Sc₂GeSnO₆ [No. 146]
functional: PBE
unit-cell volume (hexagonal axes): 384.4 Å³
number of formula units Z: 3

α-Sr2VO4 [I4/mmm]
functional: r2SCAN
volume of the conventional unit cell: 183.8 Å³
number of atoms in the cell: 14
volume per atom: 13.13 Å³

L12 Pt3In [Pm-3m]
functional: PBE
cell volume V (Z = 1): 66.71 Å³

Hf₂TiZrN₄ [No. 119]
functional: r2SCAN
volume of the unit cell: 180.5 Å³
number of formula units Z: 2

CoGa₂ [No. 225]
functional: r2SCAN
cell volume (Z = 4): 175.7 Å³

MgFe2O4 [Imma]
functional: LDA
volume of the unit cell (Z = 4): 270.2 Å³
volume per atom: 9.650 Å³

Nb₂VAu₂ [No. 139]
functional: r2SCAN
volume of the conventional unit cell (10 atoms): 167.9 Å³

YRh6Zn5 [Immm]
functional: r2SCAN
conventional cell volume (24 atoms): 343.2 Å³

Ru2MoAl7Co [Cm]
functional: HSE06
cell volume: 309.2 Å³
number of atoms in the cell: 22
volume per atom: 14.06 Å³

SiO₂ [No. 227]
functional: rigid-ion Morse (force field)
volume of the conventional unit cell (Z = 8): 408.3 Å³

AlGa₂NAs₂ [No. 44]
functional: r²SCAN+D3(BJ)-ATM
conventional cell volume (Z = 2): 214.3 Å³
volume per atom: 17.86 Å³

PbZrO₄ [No. 13]
functional: r2SCAN
volume of the conventional unit cell (12 atoms): 157.7 Å³

CaHoV₂O₆ [No. 7]
functional: HSE06
volume of the conventional unit cell: 217.4 Å³
number of atoms in the cell: 20

Nb6CoRh [Pm-3]
functional: WC
conventional cell volume: 130.5 Å³
number of formula units Z: 1

Li2Ta5NbO16 [Pc]
functional: r2SCAN
cell volume: 549.1 Å³
number of atoms in the cell: 48

Ba2Ca2As2O [I4/mmm]
functional: r²SCAN+rVV10
volume of the conventional unit cell (14 atoms): 372.0 Å³